Calculated properties

Within r2SCAN+rVV10, I-42d CuInTe2(001)/I-42d ZnSnSb2(100), coincidence cell 2 is found to have a shortest cross-interface distance d_min of 2.52 Å.
Within r2SCAN+rVV10, Fm-3m ErSb(100)/Fm-3m Rb2TeCl6(100) is found to have a shortest film–substrate distance of 2.48 Å and an interfacial dipole of 0.43 eV.
Pm-3m YbHg(110)/P2/c MgWO4(110) was studied in r2SCAN+rVV10, where its shortest film–substrate distance equals 2.24 Å and its interfacial dipole equals -1.65 eV.
I4/mcm CuAl2(101)/P4_2/mcm AgTaF6(001) was studied in r2SCAN+rVV10, where its shortest film–substrate distance equals 1.87 Å and its interfacial dipole equals 0.43 eV.
Fm-3m VN(100)/I4/mmm Na4OI2(001) was studied in r2SCAN+rVV10, where its shortest film–substrate distance equals 3.14 Å and its interfacial dipole equals 0.426 eV.
C2/m Nb2Se(100)/Fm-3m NaCl(110), coincidence cell 2 was studied in r2SCAN+rVV10, where its shortest film–substrate distance equals 2.69 Å and its interfacial dipole equals 0.965 eV.
Within r2SCAN+rVV10, P-42_1c Pd4Se(100)/Fm-3m Li2S(110) is found to have a shortest film–substrate distance of 2.39 Å.
P6_3/mmc Zr(0001)/R-3m Ba3P2O8(0001) was studied in r2SCAN+rVV10, where its shortest film–substrate distance equals 2.24 Å and its interfacial dipole equals 3.97 eV.
P-62m TaN(11-20) on P-4m2 InGaSb2(001) [zincblende (100)] was studied in r2SCAN+rVV10, where its shortest film–substrate distance equals 1.95 Å.
Within r2SCAN+rVV10, Pmmn Cu3Al(001)/R-3 Y6WO12(10-11) is found to have a shortest film–substrate distance of 1.83 Å and an interfacial dipole of 3.32 eV.
P4/mmm NbIr(101)/Cm AlGa3N4(010) [wurtzite (11-20)] was studied in r2SCAN+rVV10, where its shortest film–substrate distance equals 1.98 Å and its interfacial dipole equals -0.03 eV.
Within r2SCAN+rVV10, Pa-3 CuS2(100) on Pm-3m BaZrO3(100) is found to have a shortest film–substrate distance of 2.83 Å and an interfacial dipole of 0.08 eV.